Simulation summary

evGW0 from r2SCAN predicts that Ruddlesden-Popper CdCs2Cl4 has a least direct gap by evGW0 of 6.80 eV.
evGW0 from PBE predicts that NaCl-type BaO has a least direct gap by evGW0 of 4.01 eV. Measurements on it find a smallest direct gap of 3.98 eV (NaCl type, single crystal, 2 K, direct gap at X point).
evGW0 from r2SCAN gives RbGeH3 [Pnma] a least direct gap by evGW0 of 4.88 eV.
evGW0 from r2SCAN predicts that Ca(H2SO4)(SO4)·H2O [P-1] has a least direct gap by evGW0 of 10.06 eV.
evGW0 from r2SCAN predicts that KAlGe [P-6m2] has a least direct gap by evGW0 of 1.22 eV.
evGW0 from r2SCAN gives VSiN3 [Cc] a least direct gap by evGW0 of 2.81 eV.
evGW0 from PBE predicts that GeSiCl4 [Amm2] has a least direct gap by evGW0 of 4.03 eV.
evGW0 from r2SCAN gives SrLi2GeO4 [I-42m] a least direct gap by evGW0 of 7.58 eV.